compound & space group & case & method & remark & result \\
\hline
wurtzite AlN & P63mc & Al 2p3/2 core level & hybrid DFT (HSE06) & - & binding energy with respect to the top of the valence band 70.84 eV \\
Sn4Zn3BaO12 & Im-3, no. 204 & Dy_Ba, at the chemical potential limit most favorable to the defect & r2SCAN with HSE06 band edges & - & defect formation energy at the valence band maximum (q = +1) -2.73 eV; defect formation energy at the valence band maximum (q = 0) 0.22 eV \\
Co4Pt3 & I4/mmm & - & DFT (r2SCAN) & - & volume dependence of the magnetic moment, ∂ln m/∂ln V 0.44; K 226 GPa \\
NbScSr2O6 & I4/m, no. 87 & - & optPBE-vdW & - & mean atomic volume 13 Å³/atom \\
Ag4Te3Se2 & C2/m & - & r2SCAN+rVV10 & - & bare Drude plasma energy 2.39 eV; minimum principal-axis bare plasma energy ħω_p,min 1.25 eV; lowest plasmon energy 13.48 eV; αs (opaque sample) 57 %; hyperbolic bandwidth 0.00 eV \\
Hf2VSeS5 & Cm, no. 8 & under 2 GPa pressure & DFT (PBEsol) & - & density of states within about 0.2 eV of the Fermi energy 0.470 states/eV per atom; spin polarization P close to the Fermi level 91.99 %; largest local magnetic moment (spin contribution) 1.408 μ_B \\
AlHg2CuTe4 & I-42m, no. 121 & temperature: 600, bands: hse06, carriers: electrons, doping: 19 & phonons at Γ and the response to a field (r2SCAN) & - & static dielectric constant εs (AMSET input) 17.8; effective phonon energy for polar optical scattering 11 meV \\
In2Al3As5 & Imm2, no. 44 & - & TM & - & directional harmonic mean hole mass ⟨1/mh*⟩⁻¹ 0.208 m_e \\
SnSbSe2 & P2_1/m, no. 11 & - & r2SCAN+rVV10 & - & mean atomic volume 28 Å³/atom \\
Zn3Hf & P6_3/mmc, no. 194 & - & DFT (r2SCAN) & - & real relative permittivity (n² − k²) at 633 nm -2.6; imaginary part of the dielectric function at 633 nm 20 \\
SnHf3O8 & P-1, no. 2 & - & DFT (r2SCAN) & - & crystallographic density Dx 9.34 g/cm³; E_hull (compound itself excluded from the hull) 42 meV atom⁻¹; E_coh per atom 7.05 eV/atom \\
In2SrBa3 & Pmc2_1, no. 26 & - & DFT (r2SCAN) & - & shortest Ba–In bond length 3.49 angstrom; shortest Sr–In bond length 3.61 angstrom \\
SnPd6Y & P4/mmm, no. 123 & - & DFT (r2SCAN) & - & tin 5p occupation number per atom 2.3; centre of gravity of the occupied Sn 5p states with respect to the Fermi energy -4.38 eV \\
Ga5Sc3O12 & Ia-3d, no. 230 & - & DFT (r2SCAN) & - & electron density-of-states effective mass 0.77 m_e; m*_DOS,h 8.25 m_e; smallest splitting between the lowest and next conduction bands near the conduction band minimum 0.16 eV; minimum directional electron effective mass 0.89 m_e; heaviest principal electron mass 0.89 m_e; magnitude of the exchange splitting of the conduction band edge 0.00 eV \\
Pb2MgI6 & C2/m, no. 12 & free-standing 2D crystal, 1-layer & vdW-DF-C09 & - & surface EA 3.6 eV \\
KSbNO3F3 & Pbca, no. 61 & Mössbauer hyperfine parameters of 121Sb & DFT (r2SCAN) & - & chemical isomer shift of antimony with respect to InSb -6.47 mm/s; quadrupole coupling eQV_zz at the Sb site 15.23 mm/s; principal component of the electric field gradient at the antimony site -34.7 ×10²¹ V/m²; asymmetry parameter of the electric field gradient at Sb 0.02 \\
CoIrZrMg & P4/nmm, no. 129 & - & optB86b-vdW+SOC & doubtful: it includes the strain energy of another functional's geometry & total-energy difference E − E(ordered F-43m) 29.95 meV atom⁻¹ \\
Rh3ScO6 & R3, no. 146 & - & DFT (r2SCAN) & - & net spin moment 0.0 μB per atom \\
PdNi3TiZrHfAs4 & Pm, no. 6 & - & DFT (r2SCAN) & - & As 4p contribution to N(EF) in states per eV per As atom 0.061 \\
Ba2Au5Al5 & Amm2 & - & DFT (r2SCAN) & - & ΔHf -0.7 eV/atom \\
MoRu2IrAl2 & I4mm & - & optPBE-vdW & - & density of states within about 0.4 eV of the Fermi energy 0.513 states/eV per atom \\
Mo5Ta7 & Cmmm, no. 65 & - & DFT (r2SCAN) & - & Ta 5d contribution to N(EF) in states per eV per Ta atom 0.72; Mo 4d contribution to N(EF) in states per eV per Mo atom 0.54 \\
CaZnSiO4 & Cmcm & - & DFT (r2SCAN) & - & single-crystal elastic constant C11 221 GPa; single-crystal elastic constant C12 47.3 GPa; single-crystal elastic constant C13 72.9 GPa; single-crystal elastic constant C22 246 GPa; single-crystal elastic constant C23 92.8 GPa; single-crystal elastic constant C33 296 GPa \\
Sn2Mg2As3P & C2, no. 5 & - & r2SCAN+rVV10 and r2SCAN & signs depend on the cell's orientation & piezoelectric stress coefficient e14 -0.04 C/m2; piezoelectric stress coefficient e16 0.09 C/m2; piezoelectric stress coefficient e21 0.06 C/m2; piezoelectric stress coefficient e22 0.01 C/m2; piezoelectric stress coefficient e23 -0.11 C/m2; piezoelectric stress coefficient e25 -0.05 C/m2 \\